formula & symmetry & theory & result \\
\hline
B2 ScAl & Pm-3m & PET-OMAD-S (machine-learned potential) & unit cell volume (2 atoms) 37.40 Å³; volume per atom 18.70 Å³ \\
YScNb2O8 & I-4 & PBEsol & unit cell volume 274.2 Å³; number of formula units Z 2 \\
Mg6SSe4Te & P3m1 & PBE & unit cell volume (Z = 1) 328.8 Å³ \\
AgGaTe2 & I-42d & PBEsol & unit cell volume (16 atoms) 477.2 Å³ \\
TaW7 & Im-3m & r2SCAN & unit cell volume (16 atoms) 258.4 Å³; volume per atom 16.15 Å³ \\
C2ErNi & Amm2 & r2SCAN & unit cell volume (Z = 2) 93.76 Å³; volume per atom 11.72 Å³ \\
zinc chloride & Pnnm & PET-OMat-S+D3(BJ) (machine-learned potential) & unit cell volume 124.1 Å³; number of formula units Z 2 \\
MnF2 & P-31m & r2SCAN+U & unit cell volume (Z = 3) 116.1 Å³ \\
Ge2HfTaV2 & P4mm & SG4 & unit cell volume 92.90 Å³; number of formula units Z 1 \\
Ag2SbAlSe4 & I-4 & LDA & unit cell volume 418.7 Å³; number of formula units Z 2 \\
GeO4Si & P2_1 & PBE+D3 & unit cell volume 168.8 Å³; number of atoms in the cell 12; volume per atom 14.07 Å³ \\
PtS3Se5Sn3 & P3m1 & r2SCAN+rVV10 & unit cell volume (12 atoms) 286.4 Å³ \\